[optB88-vdW] Ta2Pb (I4/mmm): density of states within about 0.2 eV of the Fermi level = 0.443 states/eV per atom, mean Fermi velocity = 5.157 10⁵ m/s, shear modulus (Hill average) = 68.66 GPa, Young's modulus (Hill average) = 177.0 GPa, elastic constant C11 = 221.8 GPa, elastic constant C12 = 129.7 GPa
[PBEsol] Cu3Sn (P63/mmc), +1% (0001) biaxial strain: density of states within about 0.2 eV of the Fermi level = 0.287 states/eV per atom, energy relative to the unstrained cell = 1.508 meV/atom, mean in-plane stress, positive in tension = 1.757 GPa
[PBEsol] Ag2GeSTe2 (P3m1): density of states within about 0.2 eV of the Fermi level = 0.591 states/eV per atom
[r2SCAN] BaRhIn2 (Cmcm), (001) surface, film thickness 4.0 Å: density of states within about 0.2 eV of the Fermi level = 1.242 states/eV per atom
[LDA] Mo2RuRh3Si2 (I4mm), -2.4% uniaxial strain along [110], other dimensions held: density of states within about 0.2 eV of the Fermi level = 0.449 states/eV per atom
[PBEsol] CaCoGeSi2 (I4mm): density of states within about 0.2 eV of the Fermi level = 0.373 states/eV per atom, shear modulus (Hill average) = 44.52 GPa, Young's modulus (Hill average) = 117.2 GPa, elastic constant C11 = 139.2 GPa, elastic constant C12 = 88.73 GPa, elastic constant C13 = 78.58 GPa
[HSE12s] NiAs-type scandium monotelluride, -2.4% strain applied along the [11-20] axis: density of states within about 0.2 eV of the Fermi level = 0.541 states/eV per atom, mean Fermi velocity = 4.769 10⁵ m/s
[PBEsol] MoTa2VC3 (R3m): density of states within about 0.2 eV of the Fermi level = 0.466 states/eV per atom, shear modulus (Hill average) = 122.3 GPa, Young's modulus (Hill average) = 321.9 GPa, elastic constant C11 = 526.5 GPa, elastic constant C12 = 155.9 GPa, elastic constant C13 = 194.6 GPa
[LDA] MnAl6Sn2 (P-62m): density of states within about 0.2 eV of the Fermi level = 0.293 states/eV per atom, spin polarisation near the Fermi level = -0.51 %, largest spin moment on one atom = 0.684 μB
[r2SCAN] Ca4CdSn2 (R-3m), lattice fixed to that of Ca4ZnSn2: density of states within about 0.2 eV of the Fermi level = 0.174 states/eV per atom
[HSE06] NiAl3 (Cmcm): density of states within about 0.2 eV of the Fermi level = 0.187 states/eV per atom
[HSE06] WMoRh2 (P4/mmm): density of states within about 0.2 eV of the Fermi level = 0.394 states/eV per atom, mean Fermi velocity = 8.584 10⁵ m/s, shear modulus (Hill average) = 175.0 GPa, Young's modulus (Hill average) = 443.6 GPa, elastic constant C11 = 662.7 GPa, elastic constant C12 = 93.77 GPa
[HSE06] Ni2B (Pnma), (001) surface, 9.3 Å film: density of states within about 0.2 eV of the Fermi level = 0.362 states/eV per atom
[rev-vdW-DF2] Sb3Te4 (R-3m), at a pressure of 4.5 GPa: density of states within about 0.2 eV of the Fermi level = 0.472 states/eV per atom
[HSE06] Ni3Au (I4/mmm), lattice fixed to that of Ni3Cu (remark: doubtful: the run may have ended in a false, metastable or unconverged electronic or spin state): density of states within about 0.2 eV of the Fermi level = 0.345 states/eV per atom, spin polarisation near the Fermi level = -44.49 %, largest spin moment on one atom = 0.915 μB
[OFR2] BaPdSbO6 (P312): density of states within about 0.2 eV of the Fermi level = 0.836 states/eV per atom